{"compound": "LiVPtHg", "space_group": "#216", "system": "lattice fixed to that of LiVPtZn", "method": "PBEsol", "Hill-averaged Poisson ratio": 0.411}
{"compound": "A15 Ta₃Au", "method": "PBEsol", "Hill-averaged Poisson ratio": 0.347, "polycrystalline longitudinal elastic wave velocity vl [km s⁻¹]": 4.260, "speed of sound (shear waves, polycrystal) [km s⁻¹]": 2.064, "Debye temperature from elastic wave velocities [K]": 266.8}
{"compound": "YScGe₂", "space_group": "#38", "method": "PBEsol", "Hill-averaged Poisson ratio": 0.235, "polycrystalline longitudinal elastic wave velocity vl [km s⁻¹]": 5.474, "speed of sound (shear waves, polycrystal) [km s⁻¹]": 3.222, "Debye temperature from elastic wave velocities [K]": 389.2}
{"compound": "HfSnS₃Se", "space_group": "#6", "method": "vdW-DF2", "Hill-averaged Poisson ratio": 0.271}
{"compound": "CuHf₃N₄", "space_group": "#221", "method": "PBEsol", "Hill-averaged Poisson ratio": 0.264, "polycrystalline longitudinal elastic wave velocity vl [km s⁻¹]": 6.233, "speed of sound (shear waves, polycrystal) [km s⁻¹]": 3.530, "Debye temperature from elastic wave velocities [K]": 526.1}
{"compound": "Cu₃Li", "space_group": "#221", "method": "PBEsol", "Hill-averaged Poisson ratio": 0.328, "polycrystalline longitudinal elastic wave velocity vl [km s⁻¹]": 4.816, "speed of sound (shear waves, polycrystal) [km s⁻¹]": 2.438, "Debye temperature from elastic wave velocities [K]": 359.6}